## Ti2WMoC4 (C2/m)
hybrid DFT (HSE06) results
calculated band-gap energy: 0.0 eV

## NaHg2InBr4 (P1)
r2SCAN+rVV10 results
effective mass of electrons: 1.10 m_0

## Sc2RhSi3 (P6_3/mmc)
DFT (r2SCAN) results
ρλ along the worst axis: 31.4 ×10⁻¹⁶ Ω m²

## Fr2NaCrCl6 (Fm-3m)
r2SCAN+U+rVV10 shifted to the HSE06 gap results
refractive index n (λ → ∞): 1.79
high-frequency dielectric constant: 3.21
refractive index n (λ = 589 nm): 1.83
Abbe coefficient: 29
direct absorption edge (α = 1 μm⁻¹): 4.08 eV
calculated absorption onset energy minus bandgap: 0.26 eV

## La4InGe3 (Pmm2)
DFT (r2SCAN) results
remark: metallic, and in good metals electrons carry most of the heat
ratio of bulk modulus to shear modulus: 1.69
longitudinal sound velocity: 4.14 km/s
shear wave velocity: 2.38 km/s
Debye sound velocity vD: 2.64 km/s
ΘD: 258 K
κL,min: 0.53 W/(m K)

## Tl5At2F3 (C2/m)
r2SCAN+rVV10 results
formation enthalpy: -1.3 eV/atom

## TaMo3Ga2C2 (P3m1)
DFT (r2SCAN) results
ε′(633 nm): 0.17
imaginary relative permittivity (2nk) at 633 nm: 17

## ordered Cd0.2Zn0.8Se0.4Te0.6 (010) (Cm), 6.3 Å film
PET-OMAD-S (machine-learned potential) results
surface energy γ: 0.3 J/m²